* Sc6O6SeS2 [P-31m]: PBEsol unit cell volume (15 atoms) 203.2 Å³, volume per atom 13.55 Å³
* BiBa₃As [Cmcm]: r2SCAN+rVV10 unit cell volume 869.8 Å³, number of atoms in the cell 20